Simulation summary

- PuOsGeH2 in Cmcm: r2SCAN meta-GGA cell volume V (20 atoms) 248.0 Å³
- LiAg2Al in Fm-3m: r2SCAN meta-GGA cell volume V 248.1 Å³, number of atoms in the cell 16, volume per atom 15.51 Å³
- ordered Ge0.5Si0.5O2 in C2: DFT (PBEsol) cell volume V (24 atoms) 375.4 Å³
- Ge4BiSb3Te10 in Pm: r2SCAN meta-GGA (remark: doubtful: the k-mesh, or the interpolation on it, may be too coarse) cell volume V (Z = 1) 585.0 Å³
- B2NP in Pmn21: DFT-LDA cell volume V 67.21 Å³, number of atoms in the cell 8
- Be3Hg2ZnS6 in P3m1: sX-LDA cell volume V (Z = 1) 220.3 Å³, volume per atom 18.36 Å³
- YPtTiTe5 in C2/m: r2SCAN+rVV10 cell volume V 1798 Å³, number of formula units Z 8
- MgCd5As4 in P-42m: PET-OMAD-S (machine-learned potential) cell volume V 251.0 Å³, number of formula units Z 1, volume per atom 25.10 Å³
- hcp Er: r2SCAN meta-GGA (remark: doubtful) cell volume V 65.11 Å³, number of atoms in the cell 2, volume per atom 32.55 Å³
- BaTi2HfO6 in R32: DFT (PBE) cell volume V (hexagonal axes, Z = 3) 375.3 Å³
- Sr2SnIrO6 in C2/m: DFT (PBEsol) cell volume V 254.1 Å³, number of formula units Z 2
- CuSe in F-43m: rev-vdW-DF2 cell volume V (8 atoms) 163.7 Å³
- TaMoCo6 in P4/mmm: MACE-MPA-0 (machine-learned potential) cell volume V 95.14 Å³, number of atoms in the cell 8
- GaAl3BAs5 in R3m: PET-OMat-S (machine-learned potential) cell volume V (hexagonal axes) 651.7 Å³, number of formula units Z 3
- Hg8S2Se3Te3 in Pm: DFT (PBEsol) cell volume V 469.7 Å³, number of formula units Z 1, volume per atom 29.36 Å³
- TiMo3 in P4/mmm: PET-OMAD-S (machine-learned potential) cell volume V 61.15 Å³, number of formula units Z 1, volume per atom 15.29 Å³
- Cr4N in Cmmm: DFT (PBEsol) cell volume V 101.7 Å³, number of atoms in the cell 10, volume per atom 10.17 Å³
- CaAl2O4 in P21: r2SCAN meta-GGA cell volume V (28 atoms) 357.0 Å³
- Nb5N2 in P-1: r2SCAN meta-GGA cell volume V 992.6 Å³, number of atoms in the cell 70
- NaPd2H2 in I4/mmm: r2SCAN meta-GGA cell volume V (10 atoms) 109.9 Å³
- InGaNAs in P3m1: SevenNet-0 (machine-learned potential) cell volume V 79.19 Å³, number of formula units Z 1
- Ba5Ca in P-62m: HSE06 hybrid DFT cell volume V (6 atoms) 380.1 Å³
- B2 CoSi: DFT (PBEsol) cell volume V (2 atoms) 21.06 Å³
- Ba2Cd4InSi3 in P-4m2: DFT (PBEsol) cell volume V 242.5 Å³, number of atoms in the cell 10, volume per atom 24.25 Å³